DFT results

r²SCAN predicts that Ag2BiO3 (Pnn2) has a bulk modulus K of 109 GPa. MACE-MPA-0 (machine-learned potential) gives Ni$_{2}$TiLaGe$_{2}$ (P$\bar{3}$m1) a bulk modulus K of 110 GPa. r²SCAN gives Sc3RhZn2 (Cmmm) a bulk modulus K of 99 GPa. r²SCAN gives Hf$_{2}$BiPrO$_{7}$ (P2$_{1}$) a bulk modulus K of 120 GPa. GGA-PBEsol predicts that AuCuSr$_{4}$Sb$_{2}$ (P4/mmm) (on the lattice of Sr4CuAuBi2) has a bulk modulus K of 35 GPa. r²SCAN predicts that In$_{2}$Pd$_{4}$Ti$_{3}$ (C2/m) has a bulk modulus K of 145 GPa. r²SCAN predicts that In$_{9}$Zn$_{2}$Ba$_{3}$ (Immm) has a bulk modulus K of 38 GPa. GGA-PBEsol predicts that Al$_{4}$CdRu$_{3}$ (Pmmm) has a bulk modulus K of 178 GPa. r²SCAN predicts that Lu$_{2}$O$_{2}$Se (P$\bar{3}$m1) has a bulk modulus K of 128 GPa. GGA-PBEsol gives AuCuSr$_{4}$ (P4/mmm) a bulk modulus K of 24 GPa. r²SCAN predicts that GaZn$_{16}$Y$_{2}$ (R3m) has a bulk modulus K of 95 GPa. r²SCAN predicts that CuNbGeSi (P4/nmm) has a bulk modulus K of 163 GPa.